DFT-r2SCAN gives MgInGaS4 [Imma] a V$_{zz}$ at the Mg nucleus of 0.37 ×10²¹ V/m², a quadrupole asymmetry parameter for magnesium of 0.30, a Mg quadrupolar coupling magnitude of 1.80 MHz, a highest NQR transition frequency for Mg of 0.529 MHz, a V$_{zz}$ at the In nucleus of -2.17 ×10²¹ V/m² and a quadrupole asymmetry parameter for indium of 0.65.